| crystal | space group | method | result |
|---|---|---|---|
| open-framework Si (Si24) | Cmcm | optB86b-vdW | cell volume (24 atoms) 523.6 Å³; volume per atom 21.82 Å³ |
| tetragonal Al2SbTe | P4/mmm | r2SCAN | cell volume 96.40 Å³; number of atoms in the cell 4; volume per atom 24.10 Å³ |
| Zr7In3N2 | Cmmm | PBEsol | cell volume (24 atoms) 444.0 Å³; volume per atom 18.50 Å³ |
| orthorhombic ordered InP0.25As0.75 | Amm2 | GFN1-xTB (tight binding) | cell volume (16 atoms) 442.5 Å³ |